Q: What does DFT (r2SCAN) give for the europium(II) hydride (101) surface (Pnma)?
A: The surface energy is 0.80 J/m2.

Task: estimate the DFT-PBEsol result for TaNi5Zn2 (I4/mmm).
Answer: bulk modulus B 203 GPa

Task: estimate the PET-OMat-S (machine-learned potential) result for MnFe3 (Pmma) (+3% uniaxial strain along [100]).
Answer: mean atomic volume 11.4 Å³/atom

Q: What does DFT (r2SCAN) give for Ca4HgCdPb2 (R-3m)?
A: The Re εr at 633 nm wavelength is -12 and the imaginary part of the dielectric function at 633 nm is 12.

Task: estimate the r2SCAN+rVV10 result for a cubic GaP(110)/cubic CuCl(110) stack.
Answer: interfacial separation energy per unit area 1.15 J/m2, shortest interatomic distance across the interface 2.16 Å and potential energy step across the interfacial dipole layer 0.08 eV

Task: estimate the DFT (r2SCAN) result for marcasite iron disulfide (Pnnm) (600 K).
Answer: upper cut-off frequency enclosing 50% of the integrated spectral thermal conductivity κ(ω) for 100 nm grains 202 cm⁻¹ and upper cut-off frequency enclosing 90% of the integrated spectral thermal conductivity κ(ω) for 100 nm grains 308 cm⁻¹

Q: What does DFT (r2SCAN) give for the Sc4C (10-10) surface (P-3m1) (terminated by 2 Sc over C)?
A: The surface energy is 1.49 J/m2.

Q: What does AFQMC give for LiZnH3 (R-3c)?
A: The cohesive energy (E_coh) is 2.124 eV atom⁻¹.

Task: estimate the HSE06 + spin-orbit coupling result for holes in Ge3As2Te6 (R3m).
Answer: S at carrier concentration 1e+18 cm⁻³ and T = 600 K 40 uV/K, S at carrier concentration 1e+19 cm⁻³ and T = 600 K 42 uV/K and S at carrier concentration 1e+20 cm⁻³ and T = 600 K 51 uV/K

Task: estimate the DFT (r2SCAN) result for AuPd2In (P4/mmm).
Answer: mean atomic volume 16.7 Å³/atom

Q: What does TASK give for Sb2TeO6 (Aea2)?
A: The threshold energy for strong absorption (10 per micrometer) is 3.691 eV, the R at 589 nm is 15.21 %, the refractive index at a wavelength of 589 nm is 2.274, the imaginary part of the refractive index at 589 nm is 0.093, the refractive index at a wavelength of 193 nm is 2.283 and the imaginary part of the refractive index at 193 nm is 0.909.

Q: What does DFT (r2SCAN) give for Gd3Pt2Tl3 (P-62m)?
A: The avg. Bader charge (Gd) is 1.57 e, the avg. Bader charge (Pt) is -1.56 e and the avg. Bader charge (Tl) is -0.53 e.

Task: estimate the r2SCAN + spin-orbit coupling result for electrons in C20H26O16Zn2 (P-1).
Answer: S at carrier concentration 1e+18 cm⁻³ and T = 600 K -694 uV/K, S at carrier concentration 1e+19 cm⁻³ and T = 600 K -496 uV/K, S at carrier concentration 1e+20 cm⁻³ and T = 600 K -296 uV/K and S at carrier concentration 1e+21 cm⁻³ and T = 600 K -82 uV/K

Task: estimate the DFT-PBEsol result for NpCuPO (P4/nmm) (+0.8% [001] uniaxial strain).
Answer: mean ε_trans -0.252 %

Q: What does DFT (r2SCAN) give for Cu2MnSn3S8 (R-3m)?
A: The maximum local spin magnetic moment μ_spin within a sphere is 4.30 μB.

Task: estimate the DFT (r2SCAN) result for SmPd2Ga (Pnma).
Answer: Sm 5d PDOS per atom integrated over occupied states 2.0, normalized first moment of the occupied Sm 5d projected density of states about EF -2.52 eV, Pd 4d PDOS per atom integrated over occupied states 9.3, normalized first moment of the occupied Pd 4d projected density of states about EF -3.25 eV, Ga 4s PDOS per atom integrated over occupied states 1.2 and normalized first moment of the occupied Ga 4s projected density of states about EF -6.88 eV